DFT results

compound & case & functional & unrelaxed E$_{form}$ [eV] & total moment difference (final − initial) [μ_B] \\
\hline
L21 Cu$_2$TiAl & Vac$_{Ti}^{0}$, at the Ti-rich extreme & r2SCAN meta-GGA & 1.63 & 0.0 \\